First-principles data

According to r²SCAN, the Y-Au-Sn compound YAu₂Sn (P6₃/mmc, #194) has a unit cell volume (8 atoms) of 177.0 Å³ and a volume per atom of 22.13 Å³.